crystal, functional, CBM of In0.8125Al0.1875As0.4375P0.5625 relative to GaAs0.4375Sb0.5625 [eV], VBM of GaAs0.4375Sb0.5625 relative to In0.8125Al0.1875As0.4375P0.5625 [eV], calculated bandgap of GaAs0.4375Sb0.5625 [eV], calculated bandgap of In0.8125Al0.1875As0.4375P0.5625 [eV]
junction between GaAsSb (56.25% Sb) and In0.8125Al0.1875As0.4375P0.5625 (substrate: InAs0.4375P0.5625(110)), HSE06 with spin–orbit coupling, -0.108, 0.723, 0.487, 1.101